We ran r2SCAN on LaAcCrN4 (P2_1/m) and found that its cell volume V is 224.3 Å³ and its number of atoms in the cell is 14.
When In2Ga2S3Te (Cm) is calculated with r²SCAN+D3(BJ), the cell volume V (16 atoms) is 417.4 Å³ and the volume per atom is 26.09 Å³.
We ran r2SCAN on Zr3C2 (P4/mbm) and found that its cell volume V is 136.3 Å³, its number of formula units Z is 2 and its volume per atom is 13.63 Å³.
We ran r2SCAN on MnCo3Ga4 (Cm) and found that its cell volume V is 204.8 Å³ and its number of formula units Z is 2.
When WRuIrRh (Pmmm) is calculated with mBEEF, the cell volume V (Z = 1) is 55.24 Å³.
When La2Sc3Si4 (Pnma) is calculated with r2SCAN, the cell volume V (36 atoms) is 799.6 Å³.
When PdAu2Fe4 (Cmmm) is calculated with PBEsol, the cell volume V is 193.8 Å³ and the number of formula units Z is 2.
We ran LDA on VNiSi (F-43m) and found that its cell volume V is 155.3 Å³ and its number of formula units Z is 4.
When Fr2KBr3 (P-3m1) is calculated with PET-MAD-S 1.6 (machine-learned potential), the cell volume V (Z = 1) is 275.0 Å³ and the volume per atom is 45.84 Å³.
When Sn2GeSe3 (P-3m1) is calculated with PET-OMAD-S (machine-learned potential), the cell volume V (Z = 1) is 147.4 Å³.
We ran PET-MAD-S 1.6 (machine-learned potential) on Ta2NbWS8 (P2/m) and found that its cell volume V is 228.3 Å³ and its number of formula units Z is 1.
We ran PET-OMAD-S (machine-learned potential) on Sc4Pt4BiSb3 (P-43m) and found that its cell volume V is 255.3 Å³ and its number of formula units Z is 1.
We ran PBEsol on cadmium sulphide (CdS) (Cmc2_1) and found that its cell volume V (Z = 4) is 199.0 Å³.
We ran HSE06 on CsAlSe2 (C2/c) and found that its cell volume V (16 atoms) is 569.2 Å³.
When cubic Laves phase LaNi2 is calculated with r2SCAN, the cell volume V (Z = 8) is 390.7 Å³.
We ran PBEsol on PbHg3Se2Te2 (Cm) and found that its cell volume V is 530.1 Å³ and its number of formula units Z is 2.
When LiHo3Ge2O8F2 (C2/c) is calculated with r2SCAN, the cell volume V (Z = 4) is 775.0 Å³.
We ran SevenNet-0 (machine-learned potential) on Nb2CN (Fd-3m) and found that its cell volume V (64 atoms) is 726.0 Å³.
We ran LDA on NaAlPb2O6 (R3) and found that its cell volume V (hexagonal axes, Z = 3) is 360.7 Å³.
When B2NSb (P3m1) is calculated with r2SCAN, the cell volume V is 48.52 Å³ and the number of atoms in the cell is 4.
When Al5As4Sb (I-4m2) is calculated with r2SCAN, the cell volume V is 482.2 Å³ and the number of formula units Z is 2.
When YPd2Sn2 (I4/mmm) is calculated with r2SCAN, the cell volume V (10 atoms) is 219.2 Å³ and the volume per atom is 21.92 Å³.
We ran r2SCAN on silicon ditelluride (SiTe2) (I-42d) and found that its cell volume V (12 atoms) is 415.4 Å³ and its volume per atom is 34.62 Å³.
We ran r²SCAN+SOC on Na2LiTl2Br5 (C2/m) and found that its cell volume V (20 atoms) is 595.4 Å³ and its volume per atom is 29.77 Å³.
We ran PW91 on diamond-cubic germanium and found that its cell volume V (8 atoms) is 191.2 Å³ and its volume per atom is 23.90 Å³.
We ran r2SCAN on Sm2Rh2Sn (P4/mbm) and found that its cell volume V is 217.9 Å³ and its number of formula units Z is 2.
When rocksalt gallium(III) nitride (Fm-3m) is calculated with GFN1-xTB (tight binding), the cell volume V is 87.77 Å³ and the number of atoms in the cell is 8.
When SiSe2 (I-42d) is calculated with r2SCAN, the cell volume V (12 atoms) is 317.1 Å³.
When Y3Au3Ag3Al2Ga (Imm2) is calculated with HSE03, the cell volume V is 473.9 Å³ and the number of atoms in the cell is 24.
We ran r2SCAN on MnP-type zirconium monotelluride and found that its cell volume V (Z = 4) is 198.3 Å³ and its volume per atom is 24.79 Å³.
When Ga2P2HF (Pmn2_1) is calculated with r²SCAN+rVV10, the cell volume V (12 atoms) is 212.5 Å³.
When Mn2VCr3W2O16 (Imm2) is calculated with SevenNet-l3i5 (machine-learned potential) (remark: not the ground state), the cell volume V (Z = 2) is 522.5 Å³.